* MnNi<sub>6</sub>Ir [P4/mmm]: DFT-r2SCAN DOS at the Fermi level 0.97 per eV per atom
* SnTaTe<sub>2</sub> [P6<sub>3</sub>/mmc]: r2SCAN+rVV10 450 nm reflectance 40 %, 550 nm reflectance 39 %, 633 nm reflectance 46 %, 650 nm reflectance 47 %
* C54 TiSi2 [Fddd], Mg substituting for Ti, 25% Mg: HSE03 (remark: doubtful: the average over energy may be far from the value at the Fermi level itself, and can even change the other way) density of electronic states g(E) within roughly 0.4 eV on either side of the Fermi level 0.291 states/eV per atom
* NaSm<sub>2</sub>IrO<sub>6</sub> [P2<sub>1</sub>/c]: DFT-r2SCAN (remark: 4f levels left out; 4f moments left out) slope of E<sub>g</sub> versus pressure -6.4 meV/GPa, calculated change in band gap per unit volumetric strain 0.82 eV, calculated rate of change of the minimum vertical gap with the natural logarithm of volume 0.82 eV, log-log slope of magnetic moment versus volume 0.13, bulk modulus 129 GPa
* KCr<sub>2</sub>SnO<sub>8</sub> [P1]: r2SCAN+U convex hull distance ΔE<sub>hull</sub> 97 meV atom⁻¹, volumetric mass density 3.55 g/cm^3, formation energy with SOC -1.813 eV per atom
* Ba<sub>2</sub>Zn<sub>7</sub>Ga [P-4m2]: DFT-r2SCAN volumetric mass density 6.06 g/cm^3
* ordered GaP<sub>0.25</sub>As<sub>0.75</sub> [Pm]: DFT-PBEsol compression modulus 73 GPa
* Y<sub>6</sub>PtS<sub>5</sub>(10-1) [C2/m], top layer Y<sub>6</sub>PtS<sub>5</sub>, then Y<sub>6</sub>PtS<sub>5</sub>: DFT-r2SCAN out-of-plane displacement of outer sulfur atoms (positive away from the slab centre) 0.09 Å, out-of-plane displacement of outer platinum atoms (positive away from the slab centre) 0.03 Å
* VCo<sub>2</sub>Ni<sub>5</sub> [Fmm2]: DFT-r2SCAN DOS at the Fermi level 1.00 per eV per atom
* Mg3BN3 [P63/mmc], B on N's site, site 4e at 0 0 0.08, in the growth that favours it most: r2SCAN with HSE06 band edges (remark: further charges may be stable) energy of defect formation with the Fermi level at the gap centre 3.60 eV
* C2/c SrSiO3(10-1) on P-4m2 HgCdTe2(100) [zincblende (110)]: r2SCAN+rVV10 separation work 0.63 J m-2, shortest distance across the interface 2.20 Å, interface dipole -0.33 eV
* La<sub>2</sub>Zr<sub>2</sub>O<sub>5</sub>S<sub>2</sub> [I4/mmm], conduction-band electrons: HSE06 + spin-orbit coupling peak relaxation-time-normalized power factor at 300 K 4.9 ×10¹⁰ W/(m K² s), peak relaxation-time-normalized power factor at 600 K 12 ×10¹⁰ W/(m K² s), peak relaxation-time-normalized power factor at 900 K 21 ×10¹⁰ W/(m K² s)
* ordered Sn<sub>0.375</sub>Ge<sub>0.625</sub> [P-43m]: DFT-r2SCAN V/N 27.3 Å³/atom
* ordered Mg<sub>0.75</sub>Cd<sub>0.25</sub>S [P-43m]: DFT-r2SCAN Mg root mean square displacement (1D RMSD) at 298 K 0.116 Å, Cd root mean square displacement (1D RMSD) at 298 K 0.124 Å, S root mean square displacement (1D RMSD) at 298 K 0.110 Å
* BaIn<sub>2</sub>ZrF<sub>8</sub> [P2/m]: DFT-r2SCAN volumetric mass density 4.49 g/cm^3
* Mo<sub>3</sub>CrN<sub>4</sub> [R-3m]: DFT-PBEsol V/N 9.5 Å³/atom
* LuS(100) (Fm-3m) on ZnS(100) (F-43m): r2SCAN+rVV10 shortest distance across the interface 2.68 Å, interface dipole -0.706 eV
* CaScAu<sub>2</sub>Ga<sub>2</sub> [P-3m1], lattice fixed to that of SrScAu<sub>2</sub>Ga<sub>2</sub>: DFT-HSE06 minimum optical phonon frequency ω<sub>min</sub> at the Γ point (imaginary modes negative) 58.36 cm-1
* YMnPt<sub>6</sub> [P4/mmm]: DFT-r2SCAN yttrium 4d density of states at the Fermi energy per eV per yttrium atom 0.30, manganese 3d density of states at the Fermi energy per eV per manganese atom 0.26, platinum 5d density of states at the Fermi energy per eV per platinum atom 0.87
* PuSbI<sub>6</sub> [C2]: r2SCAN+rVV10 average electron effective mass 34.00 m₀
* RbLiZnO2 [C2/m]: HISS calculated smallest valence-to-conduction band gap at the same k-point 4.662 eV
* C<sub>24</sub>H<sub>22</sub>Br<sub>6</sub>N<sub>4</sub>O<sub>2</sub>Pt [P-1]: r2SCAN+rVV10 conduction-band effective mass along b 1.3 m₀, electron effective mass at 9° from the c axis 5.3 m₀
* Al<sub>2</sub>Te<sub>3</sub> (aluminum telluride) [I4<sub>1</sub>md]: PET-OMat-S (machine-learned potential) heat of formation -0.44 eV per atom; vs experiment: Al2Te3 (phase not stated): formation enthalpy -78 kcal/mol (298 K, combustion microbomb calorimetry)
* Y<sub>4</sub>MgPdZn<sub>2</sub> [R-3m]: DFT-r2SCAN mean interband ε″ (800–2500 nm) 33